cobalt(II) telluride [P6_3/mmc, #194] by DFT-LDA => Fermi-surface average of vF 3.897 10⁵ m/s
CsK2OI [Cmcm, #63] by r²SCAN+rVV10 => heat of formation -1.43 eV atom⁻¹
Ba(IO3)2·H2O [C2/c] by r²SCAN => calculated Eg^dir 4.30 eV
BAs, doped with 10^17.4 cm⁻³ Si, grown at 850 °C with anion share 0 and 10^−1 bar of hydrogen, annealed at 600 °C by HSE (25% exact exchange, 33% in cubic BN) => acceptor level EA 0.0466 eV
CuGa5Te8 [P-42m, #111] by r²SCAN+rVV10 => density 5.72 g/cc, energy relative to competing phases 7 meV per atom, cohesive energy per atom 3.17 eV atom⁻¹
Cd2Hg3Zn3S8 [P3m1] by r²SCAN+rVV10 => calculated electronic band gap 0.59 eV
Lu2BiO4Br [Amm2] by r²SCANh => calculated Eg^dir 3.58 eV, density 8.45 g/cc
NaSn2 [P6/mmm, #191] by r²SCAN, from the optical spectrum => plasma frequency of the Drude term 5.67 eV
La3Y4Ni3 [P63mc] by GGA-PBEsol => density 6.25 g/cc, N(EF) 1.24 per eV per atom
barium hexaboride [Pm-3m, #221] by GGA-PBE (remark: without LO-TO splitting) => ω_max(Γ) 1064 cm^-1
ZrNiH [Cmcm] by r²SCAN => magnetic moment per atom 0.00 μB/atom
CdFeF4 [I4/mcm] by r²SCAN+U => density 5.47 g/cc